1. KCeAgSe₃ (potassium cerium silver selenide) (space group P2₁/m): r2SCAN+rVV10 shifted to the HSE06 gap refractive index at long wavelengths 2.66, electronic permittivity 7.06, refractive index at 589 nm 3.06, birefringence at long wavelengths 0.437, birefringence at 589 nm 0.559, onset of direct absorption at 1 per μm 1.15 eV
2. NaUO2(AsO4) (space group P-1): r2SCAN shifted to the HSE06 gap refractive index at long wavelengths 1.72, electronic permittivity 2.95, refractive index at 589 nm 1.74, birefringence at long wavelengths 0.069, birefringence at 589 nm 0.066, Abbe number 40